Crystal & Space group & Theory & Result \\
\hline
NaCdIrH6 & F-43m & revTPSS & cell volume (Z = 4) 331.5 Å³ \\
NaAgIn2S4 & Imma & r²SCAN & unit-cell volume (32 atoms) 648.3 Å³; volume per atom 20.26 Å³ \\
ReMgLa$_{2}$O$_{6}$ & #14 & r²SCAN & unit cell volume 252.2 Å³; number of atoms in the cell 20; volume per atom 12.61 Å³ \\
ordered Ga$_{0.8}$Al$_{0.2}$P & #119 & MACE-MPA-0+D3(BJ) (machine-learned potential) & volume of the conventional unit cell (20 atoms) 404.4 Å³ \\
Al$_{2}$BeSiN$_{4}$ & #121 & HSE & cell volume (Z = 2) 149.8 Å³ \\
PdWTi$_{2}$ & #123 & MACE-MPA-0 (machine-learned potential) & cell volume V 63.51 Å³; number of atoms in the cell 4; volume per atom 15.88 Å³ \\
CaSr$_{2}$BaSb$_{2}$O & #107 & GGA-PBEsol & volume of the conventional unit cell (14 atoms) 422.2 Å³ \\
MoHfN$_{2}$ & #187 & HSE & unit-cell volume 43.16 Å³; number of formula units Z 1 \\
Hf2VMo2 & R-3m & r²SCAN & unit cell volume (hexagonal axes, 15 atoms) 260.2 Å³; volume per atom 17.35 Å³ \\
ordered CdSe$_{0.2}$Te$_{0.8}$ & #82 & r2SCAN+rVV10 & unit cell volume 665.3 Å³; number of atoms in the cell 20 \\
SrPbZrTiO6 & I-4 & MACE-MPA-0 (machine-learned potential) & conventional cell volume (20 atoms) 269.0 Å³; volume per atom 13.45 Å³ \\
RbAgI$_{4}$O$_{12}$ & #1 & r²SCAN & unit-cell volume (18 atoms) 307.3 Å³ \\
ScBiTe$_{3}$ & #160 & r2SCAN+rVV10 & unit cell volume (hexagonal axes) 484.1 Å³; number of atoms in the cell 15 \\
Sr2CaLaTe4 & P2/m & GGA-PBEsol & unit-cell volume (Z = 1) 269.4 Å³ \\
CaLaAlO4 & Cmcm & HSE & unit-cell volume 336.3 Å³; number of atoms in the cell 28 \\
ReNbS$_{4}$ & #187 & PBE+D3(BJ) & cell volume (Z = 1) 106.7 Å³; volume per atom 17.78 Å³ \\
LiPt$_{7}$ & #225 & PET-OMat-S (machine-learned potential) & volume of the conventional unit cell (Z = 4) 483.5 Å³; volume per atom 15.11 Å³ \\
NaLiRb2S2 & C2 & PET-OMAD-S (machine-learned potential) & volume of the conventional unit cell 348.4 Å³; number of formula units Z 2 \\
PbHg4Se2Te3 & I-4m2 & N12 & cell volume V 701.5 Å³; number of formula units Z 2 \\
PdMnF$_{6}$ & #149 & r2SCAN+U & volume of the conventional unit cell 98.48 Å³; number of atoms in the cell 8 \\
Co$_{3}$Al & #166 & r²SCAN & unit cell volume (hexagonal axes, 36 atoms) 407.4 Å³ \\
ZnCdSeTe & #156 & DFT-LDA & unit cell volume 219.3 Å³; number of formula units Z 2 \\
PtTl$_{2}$SiSe$_{4}$ & #140 & r2SCAN+rVV10 & volume of the unit cell 822.4 Å³; number of atoms in the cell 32 \\
ordered Sn$_{0.125}$Si$_{0.375}$Ge$_{0.5}$ & #160 & DFT-LDA & volume of the conventional unit cell (hexagonal axes, 24 atoms) 539.1 Å³ \\